First-principles data

## tetragonal La5Mg2Sn (#139)
r2SCAN results
formation energy per atom: -0.25 eV per atom

## β-gallium nitride
HSE06+D3 results
formation energy per atom: -0.65 eV per atom
observed: GaN (P63mc): formation enthalpy = -160 kJ/mol

## MgGeS2 (R-3m)
r²SCAN-L results
formation energy per atom: -0.85 eV per atom

## monoclinic Cu4SnPbTe6 (#8)
LDA results
formation energy per atom: -0.07 eV per atom